fcc tantalum metal was studied in GGA-PBEsol, where its unit cell volume equals 72.86 Å³ and its number of atoms in the cell equals 4.

GePbCSn (space group No. 156) was studied in GGA-PBEsol, where its unit-cell volume (Z = 1) equals 88.56 Å³.

Mn5Ga2Ge (space group I-4m2) was studied in GGA-PBEsol (remark: not the ground state), where its unit cell volume (16 atoms) equals 195.0 Å³.

ordered Sn0.5Ge0.5Te0.125S0.125Se0.75 (space group No. 6) was studied in SevenNet-l3i5 (machine-learned potential), where its cell volume equals 424.1 Å³, its number of atoms in the cell equals 16 and its volume per atom equals 26.50 Å³.

Within r²SCAN, Mn5Co3As4 (space group No. 6) is found to have a cell volume (Z = 1) of 167.6 Å³.

B3 aluminium phosphide was studied in SevenNet-l3i5 (machine-learned potential), where its unit cell volume equals 166.4 Å³, its number of formula units Z equals 4 and its volume per atom equals 20.80 Å³.

LaNi2GeSb (space group P4/nmm) was studied in r²SCAN, where its volume of the conventional unit cell (Z = 2) equals 185.6 Å³.

Within SevenNet-0 (machine-learned potential), Mo3Ni2AgAl15 (space group No. 8) is found to have a unit cell volume (Z = 2) of 647.3 Å³.

Within GGA-PBEsol, LiInTe2 (space group Fd-3m) is found to have a unit cell volume (Z = 16) of 1675 Å³ and a volume per atom of 26.17 Å³.

C2H3As (space group No. 36) was studied in PET-MAD-S 1.6+D3(BJ) (machine-learned potential), where its unit-cell volume equals 327.2 Å³, its number of formula units Z equals 4 and its volume per atom equals 13.63 Å³.

Within r²SCAN, rock-salt lanthanum monoxide (space group No. 225) is found to have a volume of the conventional unit cell of 136.5 Å³ and a number of atoms in the cell of 8.

Within r²SCAN, Ra2HgF8 (space group No. 71) is found to have a conventional cell volume of 360.4 Å³ and a number of formula units Z of 2.

La4Y2SnSiC2 (space group I4/mmm) was studied in LAK, where its unit cell volume (20 atoms) equals 541.4 Å³ and its volume per atom equals 27.07 Å³.

ZnSnH6 (space group No. 148) was studied in PET-MAD-S 1.6 (machine-learned potential) (remark: doubtful), where its unit-cell volume (hexagonal axes) equals 283.7 Å³ and its number of atoms in the cell equals 24.

CuSn2P2 (space group No. 166) was studied in rev-vdW-DF2, where its cell volume V (hexagonal axes) equals 315.5 Å³, its number of formula units Z equals 3 and its volume per atom equals 21.03 Å³.

Y2Cu3AlGa (space group No. 8) was studied in LDA, where its conventional cell volume (Z = 2) equals 236.6 Å³.

V2Fe3 (space group No. 139) was studied in r²SCAN, where its unit cell volume (10 atoms) equals 124.4 Å³ and its volume per atom equals 12.44 Å³.

Within HSE06, Mg6Cu2AuBi3 (space group Immm) is found to have a conventional cell volume (Z = 2) of 536.1 Å³.

Within GFN1-xTB (tight binding), Ga6P2As3Sb (space group No. 8) is found to have a unit cell volume of 581.5 Å³ and a number of formula units Z of 2.

Fe2CrO4 (space group Imma) was studied in r2SCAN+U, where its unit cell volume equals 296.2 Å³ and its number of formula units Z equals 4.

Within r²SCAN, LuInF6 (space group No. 148) is found to have a unit cell volume (hexagonal axes) of 414.7 Å³, a number of atoms in the cell of 24 and a volume per atom of 17.28 Å³.

rutile hafnia (space group No. 136) was studied in r²SCAN, where its cell volume V equals 75.38 Å³, its number of atoms in the cell equals 6 and its volume per atom equals 12.56 Å³.

ordered CuAl0.25Ga0.75O2 (space group No. 1) was studied in MACE-MPA-0 (machine-learned potential), where its unit-cell volume equals 191.4 Å³, its number of atoms in the cell equals 16 and its volume per atom equals 11.96 Å³.

Within r²SCAN, Ta3C (space group R-3m) is found to have a volume of the unit cell (hexagonal axes) of 180.7 Å³ and a number of formula units Z of 3.

AgZnSbO4 (space group I-4) was studied in HSE06, where its conventional cell volume equals 239.7 Å³, its number of atoms in the cell equals 14 and its volume per atom equals 17.12 Å³.

Within r2SCAN+D3(BJ), hcp cadmium metal is found to have a unit cell volume (2 atoms) of 41.85 Å³ and a volume per atom of 20.93 Å³.

ordered Ga0.6Al0.4As0.8P0.2 (space group No. 160) was studied in GGA-PBE, where its unit cell volume (hexagonal axes) equals 691.4 Å³ and its number of atoms in the cell equals 30.

Within r²SCAN, KHgSe (space group C2/m) is found to have a unit cell volume (12 atoms) of 372.3 Å³ and a volume per atom of 31.02 Å³.

Within r²SCAN, SrZrO2Te (space group No. 99) is found to have a unit cell volume (Z = 1) of 107.7 Å³.

InGaAl6Sb8 (space group No. 8) was studied in SevenNet-l3i5+D3(BJ) (machine-learned potential), where its unit-cell volume equals 950.8 Å³ and its number of formula units Z equals 2.

Within GGA-PBEsol, YMn2GeSi (space group No. 107) is found to have a cell volume of 155.9 Å³, a number of atoms in the cell of 10 and a volume per atom of 15.59 Å³.

Within GGA-PBEsol, ordered Hf0.5Zr0.5MoN2 (space group No. 123) is found to have a cell volume (8 atoms) of 85.86 Å³.